Calculated properties

kusachiite (bismuth cuprate), (110)-oriented surface, half a layer of Bi termination above 2 O, from the bulk band edges; r2SCAN; surface ionization energy 3.93 eV
Ba2Ta2TeO10 (Pbca), T = 600 K; r2SCAN; median free path (heat carriers) 14 nm; median speed (heat carriers) 2.2 km/s; median lifetime (heat carriers) 6.1 ps
Y3BS6 (Cmc21); r2SCAN; shear modulus 32.4 GPa; Young's modulus 84.4 GPa; Poisson ratio 0.30; density 3.62 g/cm³; hydrostatic bulk modulus 70.3 GPa; universal anisotropy index 0.40
PtAsP (P213); r2SCAN; electron Frohlich coupling 0.068; electron polaron binding 2.1 meV; electron polaron mass 0.20 m_e; hole Frohlich coupling 0.072; hole polaron binding 2.3 meV; hole polaron mass 0.22 m_e
HfIn2(001) surface (I41/amd), slab thickness = 13.4 Å; r2SCAN; mean distance to the nearest neighbour 3.031 Å; distance between the film's outermost nuclei 11.89 Å; shortest distance between two atoms 2.975 Å
CaFe2O4-type strontium yttrate; r2SCAN; highest phonon frequency 628 cm-1; highest longitudinal phonon frequency at gamma 628 cm-1; mean phonon frequency 287 cm-1; Debye temperature of the mean phonon frequency 551 K; widest phonon gap 41 cm-1; zero point energy 53.4 meV/atom [lab value: Debye temperature = 471 K (ceramic, from elastic constants, 98.8% dense, sound velocity)]
LaYAg (I4mm); r2SCAN; interband ε2 (3 eV) 8.9; interband ε2 (5 eV) 4.6
LaCuH4 (P21/m); r2SCAN; colour CIELAB (L*) 68; colour CIELAB (a*) 0.00; colour CIELAB (b*) 11; colour CIELAB (C*) 11
InFeB2O6 (R-3); MACE-MPA-0 (machine-learned potential) (remark: not the ground state); lowest optical phonon at the zone centre (negative if imaginary) 167.2 cm⁻¹
ordered PbGeP0.5As1.5 (C2); PBEsol; lowest optical phonon at the zone centre (negative if imaginary) 18.80 cm⁻¹
BaMg2Ag4Al (R-3m); r2SCAN; field gradient Vzz (Ba) -5.38 ×10²¹ V/m²; field gradient's asymmetry (Ba) 0.00; quadrupole coupling size (Ba) 30.7 MHz; highest NQR line (Ba) 15.4 MHz; field gradient Vzz (Mg) 0.71 ×10²¹ V/m²; field gradient's asymmetry (Mg) 0.00
monoclinic HfO2 (P21/c), Mg on Hf's site next to Mg on Hf's site; HSE06 (remark: the host may rearrange around Mg_Hf–Mg_Hf(0); the host may rearrange around Mg_Hf–Mg_Hf(-1)); transition level above valence band (0/-1) 1.20 eV; transition level below conduction band (0/-1) 4.49 eV
Sc3MgN (Pm-3m); r2SCAN; volume 18.4 Å³ per atom
Co4RhIr3 (C2/m); r2SCAN; electrons per atom (filled shells, Co 3d) 7.7; band centre from the Fermi level (filled shells, Co 3d) -2.81 eV; electrons per atom (filled shells, Rh 4d) 8.2; band centre from the Fermi level (filled shells, Rh 4d) -3.47 eV; electrons per atom (filled shells, Ir 5d) 8.0; band centre from the Fermi level (filled shells, Ir 5d) -3.61 eV
platinum disulphide (PtS2) (R-3m), P_{S} center; r2SCAN+rVV10 with HSE06 band edges; zero phonon line (electron capture at charge 0) 1.05 eV; relaxation energy (electron capture at charge 0) 0.18 eV; mean phonon energy (electron capture at charge 0) 36 meV; lower bound on the Huang Rhys factor (electron capture at charge 0) 5.2; classical barrier to nonradiative capture (electron capture at charge 0) 1.02 eV; emission peak if radiative (electron capture at charge 0) 0.86 eV
CrTe2F (R-3m); r2SCAN+rVV10; log moment slope with log volume 0.81; hydrostatic bulk modulus 44.8 GPa